Calculations on MgSc4Zn3 in #166 with DFT-r2SCAN yield a scandium 3d density of states at the Fermi energy per eV per scandium atom of 1.18 and a zinc 3d density of states at the Fermi energy per eV per zinc atom of 0.019.

Calculations on Sc2HfTe4 in C2/m with r2SCAN+rVV10 yield an occupied Te 5p band center relative to the Fermi level of -3.66 eV.

Calculations on AgCuScSe3 in #63 with r2SCAN+rVV10 yield an optical dielectric constant (real part, 633 nm) of 7.6 and an imaginary part of the relative permittivity at 633 nm of 2.7.

Calculations on Nd6O12W in #148 with r2SCAN shifted to the HSE06 gap yield a n_o(589 nm) of 2.11 and a refractive index n_c at 589 nm of 2.07.